DFT results

r2SCAN+rVV10 gives orthorhombic Bi3NdTi (210) [Pbcm] a specific surface energy of 0.98 J/m2. r2SCAN+SOC gives monoclinic Au3Pd2Sn2 (100) [C2/m] (9.2 Å film) (remark: doubtful: it includes the strain energy of another functional's geometry) a specific surface energy of 0.87 J/m2. PBEsol gives the (001) surface of Ta2Mo5 [I4/mmm] (11.1 Å film) a specific surface energy of 4.10 J/m2. r²SCAN predicts that orthorhombic Mg11Tm3 (123) [Immm] has a specific surface energy of 0.89 J/m2. r2SCAN+rVV10 gives the (001) surface of Y3AsSe3 [Immm] a specific surface energy of 0.59 J/m2. r2SCAN+D4 predicts that 1T'-TaTe2 (20-1) [C2/m] has a specific surface energy of 0.17 J/m2. r²SCAN gives monoclinic Cu7LiV6 (001) [C2/m] a specific surface energy of 1.37 J/m2. vdW-DF2 gives the (010) surface of AgH3NBr [P21/m] (11.8 Å film) (remark: doubtful: it includes the strain energy of another functional's geometry) a specific surface energy of 0.16 J/m2. r2SCAN+rVV10 predicts that tetragonal BeGeP2 (116) [I-42d] has a specific surface energy of 1.38 J/m2. r²SCAN predicts that trigonal AgLaMn2O9Sr3 (01-11) [P321] (remark: may be polar) has a specific surface energy of 1.18 J/m2. GAM predicts that rhombohedral ordered Cd0.5Zn0.5S0.75Te0.25 (11-20) [R3m] (6.1 Å film) (remark: doubtful: it includes the strain energy of another functional's geometry) has a specific surface energy of 0.17 J/m2. PBEsol predicts that orthorhombic Ga2InSb3 (110) [Cmc21] (8.6 Å film) has a specific surface energy of 0.43 J/m2. HSE06 gives the (001) surface of Zr6NO2 [Pnnm] (14.6 Å film) (remark: doubtful: it includes the strain energy of another functional's geometry) a specific surface energy of 1.83 J/m2. WC predicts that orthorhombic Au2BaCa2 (110) [Cmc21] (8.3 Å film) (remark: doubtful: it includes the strain energy of another functional's geometry) has a specific surface energy of 0.66 J/m2. r2SCAN+rVV10 gives orthorhombic Ga2MgN4Sn (010) [Pmn21] a specific surface energy of 1.94 J/m2. r²SCAN predicts that triclinic CuO3Se (01-1) [P-1] (terminated by Se (out of SeO), with O, half a layer of Cu, O (out of SeO) and O beneath) has a specific surface energy of 0.23 J/m2. r²SCAN predicts that the (100) surface of Ag2HgSiO4 [Fmm2] (ending in half a plane of Ag over O) has a specific surface energy of 0.48 J/m2. r²SCAN predicts that the (010) surface of Th3GeSi [Cmmm] has a specific surface energy of 1.50 J/m2. r²SCAN gives the (001) surface of alpha-NaNH2 [Fddd] (ending in Na over 2 H) a specific surface energy of 0.23 J/m2. r²SCAN predicts that rhombohedral ordered YMg1.5Zn1.5 (01-15) [R3m] has a specific surface energy of 1.19 J/m2. r²SCAN predicts that orthorhombic InMg2SbSe2 (132) [Imm2] has a specific surface energy of 0.47 J/m2. LDA predicts that monoclinic CdNaO2Rb (001) [C2/c] (4.8 Å film) (remark: doubtful: it includes the strain energy of another functional's geometry) has a specific surface energy of 0.52 J/m2. r²SCAN gives the (31-3) surface of Sr4Ti5Si4O22 [C2/m] a specific surface energy of 1.17 J/m2. r²SCAN predicts that the (10-2) surface of CsAsSe2 [P21/c] has a specific surface energy of 0.17 J/m2.